Simulation summary

r²SCAN run on SrCaAg [I4mm] finished: volume of the conventional unit cell = 204.5 Å³, number of atoms in the cell = 6
MACE-MPA-0 (machine-learned potential) run on orthorhombic Pd3Zn3As2 [No. 25] finished: unit cell volume = 126.0 Å³, number of formula units Z = 1
r2SCAN+rVV10 run on triclinic Pb2Se5 [No. 1] finished: unit cell volume (Z = 1) = 193.3 Å³, volume per atom = 27.62 Å³
r²SCAN run on tetragonal SrCa3S4 [No. 123] finished: cell volume = 194.4 Å³, number of formula units Z = 1
PET-OMAD-S (machine-learned potential) run on β-B2O3 [Cmc21] finished: unit-cell volume (20 atoms) = 150.0 Å³
MACE-MPA-0 (machine-learned potential) run on orthorhombic NiFe [No. 47] finished: cell volume V = 22.77 Å³, number of formula units Z = 1
GGA-PBEsol run on Sr2Al2Si2PN5 [P1] finished: unit cell volume = 164.4 Å³, number of atoms in the cell = 12
GGA-PBEsol run on monoclinic VMoGe4 [No. 12] finished: volume of the unit cell (12 atoms) = 174.7 Å³
SevenNet-l3i5 (machine-learned potential) run on HfMoCo4 [F-43m] finished: conventional cell volume = 307.4 Å³, number of formula units Z = 4, volume per atom = 12.81 Å³
LDA run on IrCuAl2 [P4/mmm] finished: unit-cell volume (4 atoms) = 51.66 Å³
r²SCAN run on TaZr2C [Cmmm] finished: cell volume V (Z = 2) = 141.5 Å³, volume per atom = 17.68 Å³
r2SCAN+rVV10 run on Mn2Se3 [R-3] finished: conventional cell volume (hexagonal axes) = 628.2 Å³, number of atoms in the cell = 30
r2SCAN-L run on tetragonal Mg3Ir2Ag [No. 123] finished: cell volume = 95.21 Å³, number of atoms in the cell = 6, volume per atom = 15.87 Å³
r²SCAN run on monoclinic La6Ge2SeS3 [No. 5] finished: unit cell volume = 671.9 Å³, number of formula units Z = 2
MACE-MPA-0 (machine-learned potential) run on TaNbB3 [Amm2] finished: unit-cell volume (20 atoms) = 203.9 Å³, volume per atom = 10.20 Å³
GGA-PBEsol run on Z-phase TaCrN [P4/nmm] finished: volume of the unit cell = 65.21 Å³, number of formula units Z = 2, volume per atom = 10.87 Å³
r²SCAN run on monoclinic Rb2(AsF6)Br [No. 12] finished: unit-cell volume = 416.2 Å³, number of formula units Z = 2, volume per atom = 20.81 Å³
GGA-PBEsol run on tetragonal CaCdMgSi2 [No. 119] finished: unit cell volume (Z = 2) = 207.6 Å³
GGA-PBEsol run on rhombohedral Ni6SiGe [No. 166] finished: cell volume (hexagonal axes) = 513.4 Å³, number of atoms in the cell = 48
PET-MAD-S 1.6 (machine-learned potential) run on In3BP3As [Amm2] finished: conventional cell volume = 357.8 Å³, number of formula units Z = 2, volume per atom = 22.36 Å³
LDA run on CdHgMg4S6 [P3m1] finished: unit-cell volume = 273.2 Å³, number of formula units Z = 1
r2SCAN+D4 run on orthorhombic CaAuIn [No. 62] finished: cell volume V (12 atoms) = 283.3 Å³
r2SCAN+SOC run on rhombohedral InCu2Sn4 [No. 166] finished: unit cell volume (hexagonal axes, Z = 3) = 481.7 Å³, volume per atom = 22.94 Å³
r²SCAN run on tetragonal Nb4Re [No. 87] finished: cell volume V = 171.9 Å³, number of atoms in the cell = 10, volume per atom = 17.19 Å³